DFT results

## BaAuGe in P-6m2
r2SCAN results
net moment: 0.0 μB per atom

## Ni3Ga4Ge3 in Im-3m
r2SCAN results
net moment: 0.0 μB per atom

## Be4PN2 in Fd-3m
r2SCAN results
remark: the magnetic order is undecided
net moment: 0.1 μB per atom

## Ca$_{2}$Mg$_{3}$N$_{4}$ in P6$_{3}$/mmc
r2SCAN results
net moment: 0.0 μB per atom

## B1 MgTe
HSE06 results
net moment: 0.0 μB per atom

## Rb$_{2}$NaTlF$_{6}$ in Fm$\bar{3}$m
r2SCAN results
net moment: 0.0 μB per atom

## MgAl$_{2}$Si$_{2}$ in P$\bar{3}$m1
r2SCAN results
net moment: 0.0 μB per atom

## Na$_{2}$AuSb in Cmcm
HSE06 results
net moment: 0.0 μB per atom

## HfCdBi in P4/nmm
r2SCAN results
net moment: 0.0 μB per atom

## SrIn$_{2}$C$_{4}$ in P6/mmm
r²SCAN+rVV10 results
net moment: 0.0 μB per atom

## SmCuZnAs$_{2}$ in P3m1
r2SCAN results
remark: 4f moments left out
net moment: 0.0 μB per atom

## CaGa$_{2}$As$_{2}$ in R$\bar{3}$m
rev-vdW-DF2 results
net moment: 0.0 μB per atom

## CsMoSe$_{2}$ in Cmmm
r2SCAN results
net moment: 0.0 μB per atom

## IOF$_{3}$ in Cm
r²SCAN+rVV10 results
net moment: 0.0 μB per atom

## SnTaSe$_{2}$ in P$\bar{6}$m2
r²SCAN+rVV10 results
net moment: 0.0 μB per atom

## MgPtIn in F$\bar{4}$3m
PBEsol results
net moment: 0.0 μB per atom

## BaSr$_{4}$O$_{5}$ in I4/mmm
r²SCAN+rVV10 results
net moment: 0.0 μB per atom

## WMoC in P2$_{1}$3
PBE results
net moment: 0.0 μB per atom

## NiB in P2$_{1}$3
r2SCAN results
net moment: 0.0 μB per atom

## SrOsF8 in P-42m
r2SCAN results
net moment: 0.0 μB per atom

## GdOF in Pnma
HSE06 results
net moment: 0.0 μB per atom

## CsCoBr$_{3}$ in P6$_{3}$/mmc
r²SCAN+U results
net moment: 0.0 μB per atom

## CdClF in P4/nmm
rev-vdW-DF2 results
net moment: 0.0 μB per atom

## CaPd$_{3}$H in Pm$\bar{3}$m
r2SCAN results
net moment: 0.0 μB per atom

## Rb$_{2}$KRhF$_{6}$ in Fm$\bar{3}$m
PBE results
net moment: 0.0 μB per atom

## BaSn2Te2S in Pm
r2SCAN results
net moment: 0.0 μB per atom

## ScMnFe$_{4}$ in F$\bar{4}$3m
r2SCAN results
net moment: 2.2 μB per atom

## δ-YH$_{2}$
r2SCAN results
net moment: 0.0 μB per atom

## CsMg$_{2}$F$_{5}$ in Imma
r2SCAN results
net moment: 0.0 μB per atom

## LiTiO$_{2}$ in I4$_{1}$/amd
r2SCAN results
net moment: 0.0 μB per atom

## Sr$_{2}$CuReO$_{6}$ in P2$_{1}$/c
r2SCAN results
net moment: 0.0 μB per atom

## alpha-Pb$_{3}$O$_{2}$(SO$_{4}$)
r²SCAN+rVV10 results
net moment: 0.0 μB per atom